Within r2SCAN+rVV10, K3Bi3Te2SSe3 (Cm) is found to have a cell volume (24 atoms) of 756.8 Å³.
Within PBEsol, ordered CuS0.4Se0.2Te0.4 (R3m) is found to have a cell volume (hexagonal axes) of 599.0 Å³, a number of atoms in the cell of 30 and a volume per atom of 19.97 Å³.
Within HISS+SOC, CaCd3F8 (Pm-3m) is found to have a cell volume of 157.7 Å³ and a number of formula units Z of 1.
Within HSE06, Mg2CuAlTe4 (I-42m) is found to have a cell volume of 489.5 Å³ and a number of formula units Z of 2.
Ni3Zn3Si (R-3m) was studied in vdW-DF-C09, where its cell volume (hexagonal axes) equals 259.7 Å³ and its number of atoms in the cell equals 21.
BaSe3 (Cmcm) was studied in rev-vdW-DF2, where its cell volume equals 543.5 Å³ and its number of atoms in the cell equals 16.
Within r2SCAN+rVV10, Fr4Pd (Cmcm) is found to have a cell volume of 1540 Å³, a number of atoms in the cell of 20 and a volume per atom of 76.99 Å³.
SrO4 (P2/m) was studied in r2SCAN+D3(BJ), where its cell volume (5 atoms) equals 73.08 Å³.
Zr4CuNi (I422) was studied in r2SCAN, where its cell volume (Z = 2) equals 223.6 Å³.
GdCu2O4 (I41/a) was studied in MACE-MPA-0 (machine-learned potential), where its cell volume equals 321.3 Å³ and its number of atoms in the cell equals 28.
NaBaZr2O6 (P4/mmm) was studied in HSE06, where its cell volume equals 144.7 Å³ and its number of formula units Z equals 1.
Ti12In2TlSn (P-6m2) was studied in PET-MAD-S 1.6 (machine-learned potential), where its cell volume (Z = 1) equals 287.9 Å³.
KYTe2 (R-3m) was studied in r2SCAN, where its cell volume (hexagonal axes, 12 atoms) equals 428.4 Å³.
Within PBE, LaTiRu2O6 (R3) is found to have a cell volume (hexagonal axes, Z = 3) of 361.4 Å³.
Within GFN1-xTB (tight binding), NiAg6 (I4/mmm) is found to have a cell volume (14 atoms) of 249.7 Å³.
Fr2MoCuI6 (Fm-3m) was studied in BEEF-vdW (remark: not the ground state), where its cell volume (Z = 4) equals 1627 Å³ and its volume per atom equals 40.68 Å³.